Calculated properties

Crystal  Space group  Method  Result
RbUO2(AsO4)  No. 15  r2SCAN  cell volume per atom 18.9 Å^3/atom
Sr3La3ScSe8  No. 166  r²SCAN+rVV10  mean Bader basin volume V_Bader of Sr 19.4 Å^3; mean Bader basin volume V_Bader of La 23.1 Å^3; mean Bader basin volume V_Bader of Sc 11.6 Å^3; mean Bader basin volume V_Bader of Se 38.3 Å^3